Calculated properties

compound; space group; method; remark; result
C6H18SSi2; C2/c; r²SCAN+rVV10; -; "elastic constant C44 3.1 GPa; elastic constant C55 1.6 GPa; elastic constant C66 5.6 GPa; elastic constant C15 2.3 GPa; elastic constant C25 -0.2 GPa; elastic constant C35 -1.3 GPa"
LaMnFeC2; I-4m2; DFT (r2SCAN); -; "elastic constant C11 279 GPa; elastic constant C12 129 GPa; elastic constant C13 94.5 GPa; elastic constant C33 262 GPa; elastic constant C44 59.6 GPa; elastic constant C66 161 GPa"
Nb2FePdSn2; I-42d; DFT (r2SCAN); -; "elastic constant C11 256 GPa; elastic constant C12 115 GPa; elastic constant C13 109 GPa; elastic constant C33 265 GPa; elastic constant C44 67.7 GPa; elastic constant C66 58.6 GPa"
MgGa2TeSe3; P1; r²SCAN+rVV10; -; "elastic constant C24 -4.6 GPa; elastic constant C25 -1.5 GPa; elastic constant C26 0.9 GPa; elastic constant C34 -3.0 GPa; elastic constant C35 -3.7 GPa; elastic constant C36 0.2 GPa"
YZrTe4; P2/m; r²SCAN+rVV10; -; "elastic constant C11 39.3 GPa; elastic constant C12 17.8 GPa; elastic constant C13 16.9 GPa; elastic constant C22 56.8 GPa; elastic constant C23 16.2 GPa; elastic constant C33 57.3 GPa"
LiGaBr4; P21/c; r²SCAN+rVV10; -; "elastic constant C11 35.8 GPa; elastic constant C12 7.4 GPa; elastic constant C13 8.9 GPa; elastic constant C22 19.9 GPa; elastic constant C23 7.8 GPa; elastic constant C33 26.3 GPa"
AuGe2Se2; C2/m; r²SCAN+rVV10; elastically unstable; "elastic constant C44 -9.6 GPa; elastic constant C55 15.5 GPa; elastic constant C66 4.8 GPa; elastic constant C15 -1.6 GPa; elastic constant C25 3.4 GPa; elastic constant C35 -4.5 GPa"
C9H10AgNO2; P21; r²SCAN+rVV10; -; "elastic constant C44 9.3 GPa; elastic constant C55 6.0 GPa; elastic constant C66 7.6 GPa; elastic constant C15 4.6 GPa; elastic constant C25 1.6 GPa; elastic constant C35 2.7 GPa"